Compound, Space group, Functional, Result
SrNpIrO6, P-31c, r2SCAN, m*_DOS (electrons) 9.9 m_e; NC (300 K) 7.8e+20 cm⁻³; splitting between the lowest CB and the next like-spin CB 0.00 eV; hole effective mass mp* 4.5 m_e; valence band DOS mass 3.5 m_e; valence band effective density of states Nv at 300 K 1.7e+20 cm⁻³
Mn9Al2Si8O24(OH)8, P-1, r²SCAN+U, m*_DOS (electrons) 0.36 m_e; NC (300 K) 5.4e+18 cm⁻³; splitting between the lowest CB and the next like-spin CB 1.17 eV; absolute energy difference between the majority- and minority-spin conduction band edges 0.03 eV; hole effective mass mp* 37 m_e; valence band DOS mass 8.5 m_e